## Na2Mn2Cl3F3 in R32
r²SCAN+U results
volume: 18.1 Å³ per atom